Computed values

BaZrO3 [R-3c], electrons by r2SCAN with spin–orbit coupling → Seebeck coefficient at 300 K and a carrier concentration of 1e+18 cm⁻³ -523 uV/K, Seebeck coefficient at 300 K and a carrier concentration of 1e+19 cm⁻³ -328 uV/K, Seebeck coefficient at 300 K and a carrier concentration of 1e+20 cm⁻³ -157 uV/K, Seebeck coefficient at 300 K and a carrier concentration of 1e+21 cm⁻³ -51 uV/K